{"formula": "cerium rhodium antimonide CeRhSb", "sg": "P63mc", "xc": "DFT (r2SCAN)", "density [g/cm³]": 8.75, "cohesive energy [eV/atom]": 5.03, "states at Fermi level [per eV per atom]": 1.445}
{"formula": "KFe2OF5", "sg": "P4/mmm", "xc": "r²SCAN+U", "density [g/cm³]": 3.58, "energy above competing phases [meV/atom]": 61}